{"compound": "Rh5Al2As", "space_group": "Pbam, orthorhombic", "method": "DFT-r2SCAN", "resistivity × MFP, worst axis [×10⁻¹⁶ Ω m²]": 22.1}
{"compound": "Sr3GaAlSn2", "space_group": "Imm2", "method": "DFT-r2SCAN", "resistivity × MFP, worst axis [×10⁻¹⁶ Ω m²]": 245}
{"compound": "VFeNiRu", "space_group": "Pmmm, orthorhombic", "method": "DFT-r2SCAN", "resistivity × MFP, worst axis [×10⁻¹⁶ Ω m²]": 11.0, "transport spin polarization P_t [%]": -39}
{"compound": "Ca4PdAg", "space_group": "P4/mcc, tetragonal", "method": "DFT-r2SCAN", "resistivity × MFP, worst axis [×10⁻¹⁶ Ω m²]": 21.9}
{"compound": "Hf2Ni9Ga", "space_group": "P4/mmm", "method": "DFT-r2SCAN", "resistivity × MFP, worst axis [×10⁻¹⁶ Ω m²]": 44.0, "transport spin polarization P_t [%]": 10}
{"compound": "Mn3Ni", "space_group": "P6_3/mmc, hexagonal", "method": "DFT-r2SCAN", "resistivity × MFP, worst axis [×10⁻¹⁶ Ω m²]": 21.7, "transport spin polarization P_t [%]": 11}
{"compound": "CaRuRhC2", "space_group": "I-4m2, tetragonal", "method": "DFT-r2SCAN", "resistivity × MFP, worst axis [×10⁻¹⁶ Ω m²]": 21.1}
{"compound": "HfTiZn2In", "space_group": "Amm2, orthorhombic", "method": "DFT-r2SCAN", "resistivity × MFP, worst axis [×10⁻¹⁶ Ω m²]": 23.0}
{"compound": "Ca2Mg3Ir", "space_group": "P6_3/mmc, hexagonal", "method": "DFT-r2SCAN", "resistivity × MFP, worst axis [×10⁻¹⁶ Ω m²]": 17.8}
{"compound": "Mn2RuSi", "space_group": "Pmm2", "method": "DFT-r2SCAN", "resistivity × MFP, worst axis [×10⁻¹⁶ Ω m²]": 56.5}
{"compound": "Ba2CuTaS5", "space_group": "Cmc2_1, orthorhombic", "method": "DFT-r2SCAN", "resistivity × MFP, worst axis [×10⁻¹⁶ Ω m²]": 616}
{"compound": "Ta2Nb2Pd", "space_group": "Fmmm, orthorhombic", "method": "DFT-r2SCAN", "resistivity × MFP, worst axis [×10⁻¹⁶ Ω m²]": 12.4}
{"compound": "BaPd8P2", "space_group": "C2/m, monoclinic", "method": "DFT-r2SCAN", "resistivity × MFP, worst axis [×10⁻¹⁶ Ω m²]": 34.3}
{"compound": "Sc5Rh4Ir", "space_group": "P4/mmm, tetragonal", "method": "DFT-r2SCAN", "resistivity × MFP, worst axis [×10⁻¹⁶ Ω m²]": 23.2}
{"compound": "Sc2Zr3Al3", "space_group": "Pm", "method": "DFT-r2SCAN", "resistivity × MFP, worst axis [×10⁻¹⁶ Ω m²]": 39.7}
{"compound": "ordered BaMg0.5Zn0.5Ag3", "space_group": "C2/m, monoclinic", "method": "DFT-r2SCAN", "resistivity × MFP, worst axis [×10⁻¹⁶ Ω m²]": 23.5}